1. trigonal Al3 Ni1 Pt1 (P3m1): PET-OMat-S (machine-learned potential) formation energy -0.79 eV per atom
2. rhombohedral Lu1 Rb1 S2 (R-3m): GGA-PBE formation energy -1.82 eV per atom
3. zinc telluride: LDA formation energy -0.43 eV per atom; vs experiment: formation enthalpy = -119.2 kJ/mol (zincblende, 298 K)
4. monoclinic As2 Ba2 Mg3 Te2 (P2/m): r2SCAN+rVV10 formation energy -1.27 eV per atom
5. orthorhombic scandium oxyfluoride (Pmmn): r2SCAN+D4 formation energy -4.07 eV per atom
6. tetragonal Ge1 S4 (I-4), NSP calculation: GGA-PBE formation energy -0.07 eV per atom
7. rock-salt HfN (Fm-3m): PET-MAD-S 1.6 (machine-learned potential) formation energy -1.91 eV per atom; vs experiment: formation enthalpy = -88.2 kcal/mol (B1, 298 K)
8. trigonal Al1 Ga1 N1 P1 (P3m1): LDA (remark: doubtful: it includes the strain energy of another functional's geometry) formation energy -0.50 eV per atom